Simulation summary

LaLuY2O6 [Pm], +0.5% uniaxial strain along [100] by hybrid DFT (HSE06) -> calculated minimum direct energy gap 5.519 eV
ZnO (zinc monoxide) [P3m1] by rev-vdW-DF2 -> calculated minimum direct energy gap 0.643 eV; vs observed: ZnO (adamantine, P63mc): band gap 3.3 eV (300 K)
In2Al2NP3 [Amm2], biaxial ε∥ = -1.5%, (001) plane by HISS -> calculated minimum direct energy gap 0.421 eV, energy relative to the unstrained structure 3.985 meV per atom, mean in-plane stress σ∥ (positive = tensile) -2.181 GPa
KBa2BiO5 [Immm] by DD-RSH-CAM -> calculated minimum direct energy gap 4.567 eV